Calculations on SrCa3Mn2O8 (P4mm) with r2SCAN+U yield a calculated Eg of 1.34 eV.

Calculations on ScYAl2N4 (R3m) with PET-OMat-S (machine-learned potential) (remark: without LO-TO splitting) yield an ω_max(Γ) of 685 cm⁻¹.